Computed values

| compound | space group | method | remark | result |
|---|---|---|---|---|
| TiNbMoCu | Pmmm | PBEsol | - | unit-cell volume 241.9 Å³; number of atoms in the cell 16 |
| SnBi | Fm-3m | optB86b-vdW | - | unit-cell volume 252.0 Å³; number of formula units Z 4; volume per atom 31.50 Å³ |
| NdGa | Cmcm | PBEsol | - | unit-cell volume (Z = 4) 201.8 Å³; volume per atom 25.23 Å³ |
| VRu | Cmmm | HSE06 | - | unit-cell volume 105.5 Å³; number of formula units Z 4; volume per atom 13.19 Å³ |
| ZrPt<sub>2</sub>Cu<sub>2</sub> | C2/m | r2SCAN | - | unit-cell volume (10 atoms) 149.7 Å³ |
| B2 YZn | - | PBEsol | - | unit-cell volume (2 atoms) 43.68 Å³ |
| Nb<sub>3</sub>S<sub>4</sub> | P-3m1 | rVV10 | - | unit-cell volume 123.5 Å³; number of atoms in the cell 7; volume per atom 17.64 Å³ |
| BaMn<sub>2</sub>Bi<sub>2</sub> | P-3m1 | HISS | not the ground state | unit-cell volume (5 atoms) 167.6 Å³; volume per atom 33.53 Å³ |
| Hg<sub>5</sub>SeTe<sub>4</sub> | I-4 | Stillinger-Weber (force field) | - | unit-cell volume 650.4 Å³; number of formula units Z 2; volume per atom 32.52 Å³ |
| CaCd<sub>7</sub>O<sub>8</sub> | Fmm2 | HSE06 | - | unit-cell volume 988.2 Å³; number of formula units Z 4; volume per atom 15.44 Å³ |
| Ca<sub>2</sub>PdZn<sub>3</sub>Al<sub>4</sub> | P-4m2 | r2SCAN | - | unit-cell volume (Z = 1) 190.8 Å³; volume per atom 19.08 Å³ |
| Ta<sub>3</sub>Pb | Pm-3n | PBEsol | - | unit-cell volume 149.6 Å³; number of atoms in the cell 8; volume per atom 18.70 Å³ |
| KTiSe<sub>2</sub> | R3m | PBE | - | unit-cell volume (hexagonal axes) 298.4 Å³; number of formula units Z 3 |
| Zn3S2Te | Imm2 | Stillinger-Weber (force field) | - | unit-cell volume 273.8 Å³; number of atoms in the cell 12; volume per atom 22.82 Å³ |
| KO3 | P21 | PBEsol | - | unit-cell volume (8 atoms) 122.5 Å³ |
| BaSrLa2CoTe2O12 | R3 | HSE06 | - | unit-cell volume (hexagonal axes) 767.0 Å³; number of atoms in the cell 57 |
| Ag3Hg2In3Se8 | P-4 | r2SCAN | - | unit-cell volume 454.8 Å³; number of atoms in the cell 16 |
| Mg2Ti3O8 | P4332 | HSEsol | - | unit-cell volume (52 atoms) 583.4 Å³ |
| PtTe5 | P2/m | SevenNet-l3i5 (machine-learned potential) | - | unit-cell volume (6 atoms) 178.4 Å³ |
| RuAg | Cmmm | PET-OMat-S (machine-learned potential) | - | unit-cell volume 63.46 Å³; number of formula units Z 2 |
| WMoS<sub>2</sub>Te<sub>2</sub> | P-6m2 | LDA | - | unit-cell volume 121.5 Å³; number of atoms in the cell 6; volume per atom 20.26 Å³ |
| NiAs-type CrTe | P6<sub>3</sub>/mmc | PBEsol | - | unit-cell volume 83.68 Å³; number of formula units Z 2 |
| Cs<sub>2</sub>Pb<sub>2</sub>Br<sub>5</sub>Cl | I4/mmm | r2SCAN | - | unit-cell volume 817.9 Å³; number of formula units Z 2 |
| Rb<sub>3</sub>NaIr<sub>2</sub>O<sub>9</sub> | P6<sub>3</sub>/mmc | r2SCAN | - | unit-cell volume (30 atoms) 467.7 Å³ |